Calculated properties

Formula & Space group & Case & Functional & Remark & Result \\
\hline
L12 ScAl3 & Pm-3m & - & r2SCAN meta-GGA & - & ω_p 5.9 eV; r.m.s. band velocity at the Fermi level 0.89 ×10⁶ m/s; Allen–Dynes logarithmically averaged phonon energy 30 meV; λ-weighted rms phonon frequency √⟨ω²⟩ 32 meV; product λ⟨ω²⟩ of electron-phonon coupling strength and mean-square phonon energy 210 meV²; phonon energy ħω where cumulative λ(ω) reaches λ/2 32 meV \\
glassy O₀.₆₆₆₇Ge₀.₃₃₃₃ & - & Ru substituting for Ge (Ru_{Ge}), mean over sites & HSE06 hybrid DFT & this method failed its lab check; a learned potential made the glass & U_eff (q = +1) 1.48 eV; U_eff (q = 0) 1.66 eV; U_eff (q = -1) 1.70 eV \\
Sr₂InGaSe₅ & Cmc2₁ & - & r2SCAN+rVV10 & - & bulk-to-shear modulus ratio 2.10; speed of longitudinal sound waves 3.72 km s⁻¹; transverse sound velocity 2.01 km s⁻¹; mean sound speed 2.24 km s⁻¹; Θ_D 225 K; minimum lattice thermal conductivity κ_min 0.49 W/mK \\
CsAgCdSe₂ & I4̄m2 & - & HSE06 hybrid DFT & - & strong-absorption onset (α = 10 μm⁻¹) 3.087 eV; reflectivity at 589 nm 19.45 %; optical constant n at 589 nm 2.555; extinction coefficient at 589 nm 0.221; optical constant n at 193 nm 2.269; extinction coefficient at 193 nm 1.340 \\
Sr₂Cu₃GaSn₄ & P4̄m2 & - & r2SCAN meta-GGA & - & average Bader volume per Sr atom 19.7 Å^3; average Bader volume per Cu atom 18.7 Å^3; average Bader volume per Ga atom 20.8 Å^3; average Bader volume per Sn atom 27.8 Å^3 \\
L21 Cu₂HfAl & - & - & r2SCAN meta-GGA & - & imaginary part of the interband dielectric function at 3 eV 10; imaginary part of the interband dielectric function at 5 eV 11 \\
BaLaAuTeSe₂ & Cmcm & Y substituting for Ba (Y_{Ba}) & r2SCAN+rVV10 with HSE06 band edges & - & E_ZPL (hole capture, initial charge -1) 0.94 eV; relaxation energy for hole capture in charge state -1 0.44 eV; average phonon energy for hole capture in charge state -1 13 meV; classical hole capture barrier (q = -1) 0.14 eV; PL peak position for radiative hole capture by the -1 charge state 0.50 eV; free-to-bound emission linewidth at 300 K (hole capture in charge state -1) 0.36 eV \\
W₂MoTe₆ & P6̄m2 & - & r2SCAN and r2SCAN+rVV10 & - & highest polar longitudinal optical phonon frequency 293 1/cm \\
SrY₂O₄(001) [Pnma]/BaTe(100) [Fm3̄m] interface & - & - & r2SCAN+rVV10 & - & ideal work of separation 0.70 J/m2; shortest interatomic distance across the interface 2.70 angstrom; interfacial dipole energy -0.52 eV \\
Ti₂Ni₉Pd & P4/mmm & - & r2SCAN meta-GGA & - & optical dielectric constant (real part, 633 nm) -3.7; imaginary permittivity ε″ at 633 nm 32 \\
MgTi2O4 & P1 & - & r2SCAN+U & - & Ti 3d orbital occupancy per atom 2.1; occupied Ti 3d band center relative to the valence band maximum -3.64 eV; O 2p orbital occupancy per atom 5.1; occupied O 2p band center relative to the valence band maximum -5.23 eV \\
HfRh₃B & Pm3̄m & - & PBEsol+DMFT & - & theoretical electronic band gap 0.00 eV \\